Calculated properties

Cs3LiCu2MgTe4 (space group C2/m) by r²SCAN+rVV10 → magnetic moment 0.00 μB per formula unit
Fe2WB2 (space group P42/mnm, tetragonal) by r2SCAN (remark: the magnetic order is undecided) → net magnetic moment 2.38 μB/formula unit
HfTaW3C2 (space group I4mm) by r2SCAN → net moment 0.00 μB/formula unit
Heusler AlNi2Mn by LDA → net magnetic moment 3.72 μB per formula unit
cubic Laves phase Ni2Zr by PBE → magnetic moment per formula unit 0.00 μB
Sn4CdTe (space group P-3m1, trigonal) by PBEsol → magnetic moment 0.00 μB/formula unit
CsMnVSe3 (space group Cmcm) by r²SCAN+rVV10 → total spin moment 0.00 μB per formula unit
Cr4Ga2O9 (space group P-3c1, trigonal) by r²SCAN+U → magnetic moment per formula unit 0.00 μB